Simulation summary

DFT-r2SCAN predicts that Ba$_2$O$_6$TeTi in #146 has a shear modulus G of 20 GPa and a Young modulus of 55 GPa. DFT-r2SCAN gives SrHfSi3O9 in P-6c2 a largest component of the Pockels tensor of 0.89 pm/V, a maximum electro-optic figure of merit n³r of 4.11 pm/V and a maximum electro-optic figure of merit n³r/ε (ε along the field) of 0.49 pm/V. DFT-HSE06 gives C$_3$H$_8$MnN$_2$O$_6$ in #33 a maximum absolute site-projected moment within Mn spheres of 4.29 μB. DD-PBE0 predicts that CdHg5S6 in P1 has a theoretical maximum bandgap in the neighbourhood of the Fermi energy of 2.056 eV and a theoretical energy of the lowest unoccupied state relative to the highest occupied state of 2.056 eV. DFT-r2SCAN gives the carbon-gallium pair (C$_{O}$–Ga$_{Si}$) in α-quartz silica (remark: C_O–Ga_Si(-3) may not be converged; C_O–Ga_Si can rearrange into a lower defect) a trap level E$_t$ − E$_v$ (3-/2-) of 5.55 eV. DFT-r2SCAN predicts that a neutral rubidium monovacancy (V$_{Rb}$) in O$_7$Rb$_2$Se$_2$ in #15 (Rb-rich) has a formation energy before relaxation of 6.66 eV and a Δμ$_{tot}$ of 1 μB. SOGGA predicts that Ag$_4$Au$_3$ in #71 ([010] axis strained uniaxially by +2.4%) has a density of states within about 0.2 eV of the Fermi energy of 0.241 states/eV per atom, a total energy per atom referenced to zero strain of 2.084 meV atom⁻¹ and a uniaxial stress σ (positive in tension) of 1.705 GPa. DFT-r2SCAN predicts that InMg$_2$S$_8$Ti$_3$ in #166 has a normalized first moment of the occupied S 3p projected density of states about E$_F$ of -3.68 eV.